Simulation summary

formula; space group; system; method; remark; result
La3Cu3Bi4; I-43d; self-trapped electron; r2SCAN+rVV10; no self-trapped carrier was found; self-trapping energy E_ST 0.00 eV
Sr2Al2O5; #46; electron self-trapping; r2SCAN; the carrier may be free; "self-trapping energy E_ST 0.60 eV; energy level below the conduction band minimum 2.29 eV; energy cost of the lattice distortion 1.69 eV"
tetragonal YOF; -; self-trapped hole (STH); r2SCAN; -; "self-trapping energy E_ST 0.90 eV; E_t − E_v 2.54 eV; energy cost of the lattice distortion 1.64 eV; hopping energy barrier E_hop 0.06 eV"
Zn2SiO4-III; Pnma; self-trapped electron; r2SCAN; no self-trapped carrier was found; self-trapping energy E_ST 0.00 eV
CaAg2SiSe4; #23; self-trapped hole (STH); r2SCAN+rVV10; no self-trapped carrier was found; self-trapping energy E_ST 0.00 eV
Ag2CdSiSe2S2; #5; electron self-trapping; r2SCAN; no self-trapped carrier was found; self-trapping energy E_ST 0.00 eV
Cd4TeSe3; R3m; self-trapped hole; r2SCAN+rVV10; no self-trapped carrier was found; self-trapping energy E_ST 0.00 eV
AgPO3; #14; electron self-trapping; r2SCAN; -; "self-trapping energy E_ST 0.08 eV; energy level below the conduction band minimum 1.28 eV; energy cost of the lattice distortion 1.20 eV"
ordered GeSe0.875S0.125; #2; self-trapped hole (STH); r2SCAN+rVV10; no self-trapped carrier was found; self-trapping energy E_ST 0.00 eV
MgS2O7; P-1; self-trapped hole; r2SCAN; -; "self-trapping energy E_ST 1.07 eV; E_t − E_v 2.63 eV; energy cost of the lattice distortion 1.56 eV"
BeGeP2; #122; electron self-trapping; r2SCAN; no self-trapped carrier was found; self-trapping energy E_ST 0.00 eV
Sr3AlP3; #64; electron self-trapping; r2SCAN+rVV10; no self-trapped carrier was found; self-trapping energy E_ST 0.00 eV
ordered Mg0.75Hg0.25Se; #215; self-trapped hole (STH); r2SCAN+rVV10; -; "self-trapping energy E_ST 0.07 eV; E_t − E_v 0.85 eV; energy cost of the lattice distortion 0.78 eV"
MgGa2SnAs4; #121; electron self-trapping; r2SCAN+rVV10; no self-trapped carrier was found; self-trapping energy E_ST 0.00 eV
Ruddlesden-Popper SrLa2Al2O7; -; electron self-trapping; r2SCAN; no self-trapped carrier was found; self-trapping energy E_ST 0.00 eV
CaBi2HfO6; #146; self-trapped hole (STH); r2SCAN; -; "self-trapping energy E_ST 0.72 eV; E_t − E_v 1.55 eV; energy cost of the lattice distortion 0.83 eV"
MgHg3S4; P-43m; self-trapped hole; r2SCAN+rVV10; no self-trapped carrier was found; self-trapping energy E_ST 0.00 eV
CoP2; #14; self-trapped hole (STH); r2SCAN; no self-trapped carrier was found; self-trapping energy E_ST 0.00 eV
AlVO4; #2; electron self-trapping; r2SCAN; -; "self-trapping energy E_ST 0.90 eV; energy level below the conduction band minimum 1.86 eV; energy cost of the lattice distortion 0.96 eV; hopping energy barrier E_hop 0.36 eV"
Na4Pt3TiO8; #12; self-trapped hole (STH); r2SCAN; -; "self-trapping energy E_ST 0.28 eV; E_t − E_v 0.81 eV; energy cost of the lattice distortion 0.53 eV"
CuHg2BS4; I-4; self-trapped hole; r2SCAN; no self-trapped carrier was found; self-trapping energy E_ST 0.00 eV
In2(CN2)3; #167; self-trapped hole (STH); r2SCAN; -; "self-trapping energy E_ST 0.27 eV; E_t − E_v 1.03 eV; energy cost of the lattice distortion 0.76 eV; hopping energy barrier E_hop 0.07 eV"
Ba3AlF9; Pnma; self-trapped electron; r2SCAN; -; "self-trapping energy E_ST 0.82 eV; energy level below the conduction band minimum 2.71 eV; energy cost of the lattice distortion 1.89 eV; hopping energy barrier E_hop 0.57 eV"
orthoenstatite MgSiO3; -; self-trapped hole (STH); r2SCAN; -; "self-trapping energy E_ST 1.08 eV; E_t − E_v 2.54 eV; energy cost of the lattice distortion 1.46 eV; hopping energy barrier E_hop 0.43 eV"